Sr6As2PN (P2_1/c) by r2SCAN+rVV10 shifted to the HSE06 gap => n(589 nm) nearly ⊥ bc 3.06, principal index of refraction at λ = 589 nm with vibration direction 4° from c 3.20, real part of the refractive index for E ∥ b at 589 nm 3.33
CaFe3O(PO4)3 (P21/m) by r2SCAN+U shifted to the HSE06 gap => principal index of refraction at λ = 589 nm with vibration direction 22° from c 1.84, real part of the refractive index for E ∥ b at 589 nm 1.89, refractive index at 589 nm in a direction 32° from the a axis 1.89
BaSbTe2F (P4/nmm) by r2SCAN+rVV10 shifted to the HSE06 gap => ordinary refractive index at 589 nm 0.98, real part of the refractive index for E ∥ c at 589 nm 3.34
NaLiSeO4 (I-4) by r2SCAN shifted to the HSE06 gap => ordinary refractive index at 589 nm 1.57, real part of the refractive index for E ∥ c at 589 nm 1.56
RaV2(P2O7)2 (P-1) by r2SCAN+U shifted to the HSE06 gap => principal refractive index at 589 nm (28° from b) 1.65, principal index of refraction at λ = 589 nm with vibration direction 25° from c 1.67, refractive index at 589 nm in a direction 24° from the a axis 1.70
C22H30N12O8Zn (P-1) by r2SCAN+rVV10 shifted to the HSE06 gap => principal refractive index at 589 nm (46° from b) 1.57, refractive index at 589 nm in a direction 25° from the a axis 1.84, principal index of refraction at λ = 589 nm with vibration direction 34° from c 1.89
CsGeB3O7 (Pna2_1) by r2SCAN shifted to the HSE06 gap => refractive index n along [100] at λ = 589 nm 1.58, real part of the refractive index for E ∥ b at 589 nm 1.60, real part of the refractive index for E ∥ c at 589 nm 1.60
Bi2ZnCrO6 (Cm) by r2SCAN+U shifted to the HSE06 gap => principal index of refraction at λ = 589 nm with vibration direction 26° from c 2.44, real part of the refractive index for E ∥ b at 589 nm 2.46, refractive index at 589 nm in a direction 12° from the a axis 2.60
HoBi2O4Cl (P4/mmm) by r2SCAN shifted to the HSE06 gap => ordinary refractive index at 589 nm 2.32, real part of the refractive index for E ∥ c at 589 nm 2.25
C20H20CoN2O8 (P-1) by r2SCAN+rVV10 shifted to the HSE06 gap => principal refractive index at 589 nm (31° from b) 1.65, refractive index at 589 nm in a direction 13° from the a axis 1.83, principal index of refraction at λ = 589 nm with vibration direction 44° from c 2.10
C20H40CuN6O6 (P-1) by r2SCAN+rVV10 shifted to the HSE06 gap => refractive index n for 589 nm light polarised nearly perpendicular to (010) 1.59, refractive index at 589 nm in a direction 7° from the a axis 1.65, principal index of refraction at λ = 589 nm with vibration direction 29° from c 1.66
HoErO2(CN2) (P3m1) by r2SCAN shifted to the HSE06 gap => ordinary refractive index at 589 nm 1.86, real part of the refractive index for E ∥ c at 589 nm 2.22
Nd2MgSnO6 (P2_1/c) by r2SCAN shifted to the HSE06 gap => refractive index at 589 nm for light polarized nearly perpendicular to the ab plane 1.98, real part of the refractive index for E ∥ b at 589 nm 2.01, refractive index at 589 nm in a direction 6° from the a axis 2.02
Li3CuHf2Se6 (C2/m) by r2SCAN shifted to the HSE06 gap => n(589 nm, E ⊥ ab) 2.95, refractive index n along [100] at λ = 589 nm 4.19, real part of the refractive index for E ∥ b at 589 nm 4.45
SiSe (Imma) by r2SCAN+rVV10 shifted to the HSE06 gap => refractive index n along [100] at λ = 589 nm 2.86, real part of the refractive index for E ∥ b at 589 nm 2.24, real part of the refractive index for E ∥ c at 589 nm 2.66
GdPSe2S2 (P-1) by r2SCAN+rVV10 shifted to the HSE06 gap => principal index of refraction at λ = 589 nm with vibration direction 19° from c 2.56, refractive index at 589 nm in a direction 8° from the a axis 2.60, principal refractive index at 589 nm (20° from b) 2.75
C22H20N2O18U2 (P-1) by r2SCAN+rVV10 shifted to the HSE06 gap => principal refractive index at 589 nm (48° from b) 1.67, principal index of refraction at λ = 589 nm with vibration direction 27° from c 1.83, refractive index at 589 nm in a direction 39° from the a axis 1.96
Ba2RuOF6 (Cc) by r2SCAN shifted to the HSE06 gap (remark: The value of electronic_permittivity lies beyond what a crystal can have, so it's doubtful) => real part of the refractive index for E ∥ c at 589 nm 0.09, refractive index at 589 nm normal to the bc plane 1.71, real part of the refractive index for E ∥ b at 589 nm 1.72
CsRb2LiO2 (Pnnm) by r2SCAN+rVV10 shifted to the HSE06 gap => refractive index n along [100] at λ = 589 nm 1.84, real part of the refractive index for E ∥ b at 589 nm 1.79, real part of the refractive index for E ∥ c at 589 nm 1.87
Zr2ON2 (Cm) by r2SCAN shifted to the HSE06 gap => refractive index at 589 nm in a direction 4° from the a axis 2.73, real part of the refractive index for E ∥ b at 589 nm 2.85, refractive index at 589 nm for light polarized nearly perpendicular to the ab plane 2.90
AgZrCl5 (C2/c) by r2SCAN+rVV10 shifted to the HSE06 gap => principal index of refraction at λ = 589 nm with vibration direction 19° from c 1.97, refractive index at 589 nm in a direction 41° from the a axis 2.08, real part of the refractive index for E ∥ b at 589 nm 2.10
La3BiO4Br4 (Pmm2) by r2SCAN shifted to the HSE06 gap with spin–orbit coupling => refractive index n along [100] at λ = 589 nm 2.26, real part of the refractive index for E ∥ b at 589 nm 2.25, real part of the refractive index for E ∥ c at 589 nm 2.17
InOF (Pbcm) by r2SCAN shifted to the HSE06 gap => refractive index n along [100] at λ = 589 nm 1.81, real part of the refractive index for E ∥ b at 589 nm 1.89, real part of the refractive index for E ∥ c at 589 nm 1.84
AlWO4 (C2/m) by r2SCAN+U shifted to the HSE06 gap => refractive index at 589 nm in a direction 42° from the a axis 2.20, principal index of refraction at λ = 589 nm with vibration direction 45° from c 2.41, real part of the refractive index for E ∥ b at 589 nm 2.82
C13H20O5 (P2_1) by r2SCAN+rVV10 shifted to the HSE06 gap => real part of the refractive index for E ∥ b at 589 nm 1.58, principal index of refraction at λ = 589 nm with vibration direction 45° from c 1.59, refractive index at 589 nm in a direction 38° from the a axis 1.63
LaCu2CmO4 (P-3m1) by r2SCAN shifted to the HSE06 gap => ordinary refractive index at 589 nm 2.22, real part of the refractive index for E ∥ c at 589 nm 2.07
ordered MnIn0.5Ga0.5O3 (R3) by r2SCAN+U shifted to the HSE06 gap => ordinary refractive index at 589 nm 3.54, real part of the refractive index for E ∥ c at 589 nm 3.94
BaSrGeO4 (P2_1/m) by r2SCAN shifted to the HSE06 gap => real part of the refractive index for E ∥ b at 589 nm 1.76, refractive index at 589 nm in a direction 34° from the a axis 1.78, principal index of refraction at λ = 589 nm with vibration direction 15° from c 1.81
C12H9BrCl3NO (P-1) by r2SCAN+rVV10 shifted to the HSE06 gap => refractive index at 589 nm in a direction 19° from the a axis 1.72, principal refractive index at 589 nm (34° from b) 1.82, principal index of refraction at λ = 589 nm with vibration direction 37° from c 1.98
KPaOS2 (P4/mmm) by r2SCAN shifted to the HSE06 gap => ordinary refractive index at 589 nm 2.77, real part of the refractive index for E ∥ c at 589 nm 2.14
K3SmEr2O6 (C2/m) by r2SCAN shifted to the HSE06 gap => n(589 nm, E ⊥ ab) 1.78, refractive index n along [100] at λ = 589 nm 1.86, real part of the refractive index for E ∥ b at 589 nm 1.86
SrGe2F6 (C2/c) by r2SCAN shifted to the HSE06 gap => principal index of refraction at λ = 589 nm with vibration direction 31° from c 1.53, refractive index at 589 nm in a direction 11° from the a axis 1.58, real part of the refractive index for E ∥ b at 589 nm 1.61